Computed values

## Ni2GeSi (Pmn21)
r²SCAN results
real part of the dielectric function at 633 nm: 5.0
imaginary part of the dielectric function at 633 nm: 23

## Y2CuZn3Ga4 (P-4m2)
r²SCAN results
real part of the dielectric function at 633 nm: -1.2
imaginary part of the dielectric function at 633 nm: 22

## HfZr3Si2 (Fmm2)
r²SCAN results
real part of the dielectric function at 633 nm: 3.4
imaginary part of the dielectric function at 633 nm: 19

## CaAu6Zn (P4/mmm)
r²SCAN results
real part of the dielectric function at 633 nm: -14
imaginary part of the dielectric function at 633 nm: 13

## Sr2MgRh4P3 (P-4m2)
r²SCAN results
real part of the dielectric function at 633 nm: 0.71
imaginary part of the dielectric function at 633 nm: 15

## TaW (P21/m)
r²SCAN results
imaginary part of the dielectric function at 633 nm: 22

## Pd7InSi2 (I4/mmm)
r²SCAN results
real part of the dielectric function at 633 nm: -6.5
imaginary part of the dielectric function at 633 nm: 19

## Mg17Ga12 (I-43m)
r²SCAN results
real part of the dielectric function at 633 nm: -35
imaginary part of the dielectric function at 633 nm: 30

## Pt2SnGe2 (C2/m)
r²SCAN results
real part of the dielectric function at 633 nm: 0.77
imaginary part of the dielectric function at 633 nm: 22

## Ni2Ge3 (Pnma)
r²SCAN results
real part of the dielectric function at 633 nm: 2.7
imaginary part of the dielectric function at 633 nm: 26

## TiVSb (I4/mmm)
r²SCAN results
real part of the dielectric function at 633 nm: 0.71
imaginary part of the dielectric function at 633 nm: 18

## HfZr12Al3 (P4/mmm)
r²SCAN results
real part of the dielectric function at 633 nm: -3.2
imaginary part of the dielectric function at 633 nm: 22

## Ca2Au6Si (Fm-3m)
r²SCAN results
real part of the dielectric function at 633 nm: -10
imaginary part of the dielectric function at 633 nm: 15

## Cs2RbPa2O7 (I4/mmm)
r²SCAN results
real part of the dielectric function at 633 nm: 2.6
imaginary part of the dielectric function at 633 nm: 0.90

## LaPd2Bi2 (P21/m)
r²SCAN+rVV10 results
real part of the dielectric function at 633 nm: 1.6
imaginary part of the dielectric function at 633 nm: 16

## HfNb2As (Cmcm)
r²SCAN results
real part of the dielectric function at 633 nm: 5.9
imaginary part of the dielectric function at 633 nm: 21

## YSnSe (I4/mmm)
r²SCAN+rVV10 results
real part of the dielectric function at 633 nm: 2.3
imaginary part of the dielectric function at 633 nm: 5.1

## La3Ni2Ga3 (P-62m)
r²SCAN results
real part of the dielectric function at 633 nm: -10
imaginary part of the dielectric function at 633 nm: 18

## Ni2Al (Pnma)
r²SCAN results
real part of the dielectric function at 633 nm: -7.1
imaginary part of the dielectric function at 633 nm: 16

## Li2Si (R-3m)
r²SCAN results
real part of the dielectric function at 633 nm: 2.3
imaginary part of the dielectric function at 633 nm: 2.8

## ErTc2 (P63/mmc)
r²SCAN results
real part of the dielectric function at 633 nm: -8.6
imaginary part of the dielectric function at 633 nm: 29

## Ba2In3Ga (Cm)
r²SCAN results
real part of the dielectric function at 633 nm: 3.5
imaginary part of the dielectric function at 633 nm: 31

## La2MgAg4Zn3 (P-4m2)
r²SCAN results
real part of the dielectric function at 633 nm: -11
imaginary part of the dielectric function at 633 nm: 13

## Ni3AsS (Pmc21)
r²SCAN results
real part of the dielectric function at 633 nm: -4.2
imaginary part of the dielectric function at 633 nm: 20